CdIn2SiAs4 [I-42m]
functional: r2SCAN+rVV10
cell volume V: 413.6 Å³
number of atoms in the cell: 16